Calculated properties

At the DD-RSH-CAM level, zirconium substituting for lanthanum (ZrLa) in LaMg2NbN4 (Pmn2_1, No. 31) (remark: further charges may be stable) shows a transition level above valence band (+1/0) of 3.53 eV and a transition level below conduction band (+1/0) of 0.43 eV.
At the r2SCAN level, Mg2ZnO3 (Cmc2_1, No. 36) shows an elastic constant (C44) of 52.0 GPa, an elastic constant (C55) of 50.4 GPa and an elastic constant (C66) of 46.1 GPa.